Calculated properties

HSE06 run on tetragonal CuAgCoBr4 in I-4 finished: unit cell volume = 412.5 Å³, number of atoms in the cell = 14, volume per atom = 29.46 Å³
r²SCAN run on monoclinic PbLa2F8 in C2/m finished: cell volume = 317.9 Å³, number of atoms in the cell = 22
r²SCAN run on rhombohedral Be10Al2C5N2 in R3m finished: cell volume (hexagonal axes, Z = 3) = 429.8 Å³, volume per atom = 7.540 Å³
rev-vdW-DF2 run on monoclinic NaTaOCl4 in C2/m finished: unit cell volume (14 atoms) = 315.0 Å³, volume per atom = 22.50 Å³